Simulation summary

compound & symmetry & method & result \\
\hline
La3NiGe2 & Pnma & r²SCAN & volume of the conventional unit cell 631.9 Å³; number of formula units Z 4; volume per atom 26.33 Å³ \\
CoIn3 & P42/mnm & r²SCAN & volume of the conventional unit cell (Z = 4) 328.6 Å³; volume per atom 20.54 Å³ \\